formula & space group & system & method & remark & result \\
\hline
ordered In$_{0.25}$Al$_{0.75}$Sb & #215 & at T = 300 K & r²SCAN+rVV10 & - & cubic anharmonic force as a percentage of the harmonic force at classical thermal displacements 17; percentage share of four-phonon interactions in the scattering of heat-conducting phonons 16; percent of lattice heat conduction due to interband phonon tunneling 1 \\
Tutton salt Tl$_{2}$Mn(SO$_{4}$)$_{2}$·6H$_{2}$O & - & - & r²SCAN+U+rVV10 & - & electron effective mass m* 0.95 m_0 \\
Bi3O4F & P2/c & - & r2SCAN & - & computed smallest direct band-gap energy E$_{g}$,dir 2.97 eV; computed band gap with SOC 2.56 eV \\
Cd$_{5}$HgS$_{4}$Te$_{2}$ & #146 & - & r2SCAN & - & electron effective mass m* 0.10 m_0 \\
BaCuFSe & #129 & - & r2SCAN & - & electron Fröhlich parameter α$_{e}$ 1.73; electron polaron binding energy 49 meV; polaron-renormalized electron effective mass 0.61 m_0; averaged LO-phonon energy E$_{LO}$ 27 meV \\
Cmc2$_{1}$ Sr$_{2}$Nb$_{2}$O$_{7}$(010) deposited on Pnnm InS(010) & - & - & r²SCAN+rVV10 & - & interfacial work of separation 0.585 J/m2; smallest cross-interface atomic separation 2.28 Å; dipole-induced potential shift at the interface -1.92 eV \\
As$_{4}$PdS$_{2}$Se$_{6}$Tl$_{2}$ & #8 & (110) surface plane & r²SCAN+rVV10 & - & surface energy 0.21 J/m2 \\
C$_{3}$S$_{2}$SeY$_{6}$ & #12 & - & r2SCAN & - & modulus of rigidity 77.6 GPa; tensile modulus 188 GPa; Poisson's coefficient ν 0.21; density ρ 5.07 g/cm³; bulk modulus of elasticity 108 GPa; A$_{U}$ 0.11 \\
CsRb2UCl6 & P21/c & - & r²SCAN+U shifted to the HSE06 gap & - & principal index of refraction at λ = 589 nm with vibration direction 22° from c 1.65; refractive index for 589 nm light polarised parallel to the b-axis 1.66; refractive index at 589 nm in a direction 11° from the a axis 1.66 \\
Pmmn RuB$_{2}$(110) on Cmme Pb$_{2}$OClF(001) & - & - & r²SCAN+rVV10 with HSE06 band edges & this method failed a lab check: a barrier's change between two metals on one substrate & barrier height Φ$_{Bn}$ 0.90 eV; barrier height Φ$_{Bp}$ 2.44 eV \\
O$_{4}$Sc$_{2}$Zn spinel & - & at T = 300 K & r2SCAN & - & median mean free path of heat-carrying phonons 95 nm; median group velocity of heat-carrying phonons 3.9 km s⁻¹; thermal-conductivity-weighted median phonon lifetime 23 ps \\
BiGaSe$_{3}$ & #40 & - & r²SCAN with spin–orbit coupling & The undoped crystal's own electrons and holes change the coefficient by 10 μV/K or more up to 10¹⁸ per cm³ at 900 K, and the second set's often at heavier doping and lower temperature too. Those values hang on the gap, and on giving electrons and holes the same relaxation time. r2SCAN usually makes a gap too narrow. HSE06 gives these bands a gap of 1.48 eV & intrinsic conductivity per unit relaxation time (σ/τ) at T = 600 K 3.8e-05 ×10¹⁸ per Ω m s; intrinsic conductivity per unit relaxation time (σ/τ) at T = 900 K 0.0038 ×10¹⁸ per Ω m s \\